NiMnUO6 (P312) | r2SCAN+U | unit cell volume (Z = 1): 99.00 Å³
orthorhombic RhAgPtNiAl4 (Pmmm) | PBEsol | cell volume V (8 atoms): 109.9 Å³
monoclinic BaMgZnCl6 (Pc) | r2SCAN+rVV10 | unit cell volume (18 atoms): 461.7 Å³
hexagonal barium nickel trioxide (P6_3mc) | PET-OMAD-S (machine-learned potential) (remark: doubtful) | volume of the conventional unit cell (Z = 2): 129.9 Å³
trigonal B2AlP3 (P3m1) | LDA | volume of the conventional unit cell (12 atoms): 167.3 Å³ | volume per atom: 13.94 Å³
tetragonal Fe3SnAl2 (P4/mmm) | vdW-DF-cx (remark: doubtful: the cell isn't fully relaxed) | cell volume V (6 atoms): 76.74 Å³
DyZrSb (I4/mmm) | r2SCAN+rVV10 | unit cell volume (12 atoms): 299.6 Å³
Sr12Co5FeGa6As6O18 (C222) | r2SCAN | volume of the unit cell (Z = 2): 1448 Å³
tetragonal ThPt2Si2 (P4/nmm) | r2SCAN | volume of the unit cell: 179.3 Å³ | number of formula units Z: 2 | volume per atom: 17.93 Å³
tetragonal SrAgLiSi2 (I-4m2) | HSE06 | unit cell volume: 201.7 Å³ | number of formula units Z: 2
tetragonal Au4SnSb (P4mm) | HSE06 | volume of the unit cell: 124.8 Å³ | number of atoms in the cell: 6
tetragonal LaRuCoAs2 (I-4m2) | HSE12+SOC | conventional cell volume (Z = 2): 179.1 Å³ | volume per atom: 17.91 Å³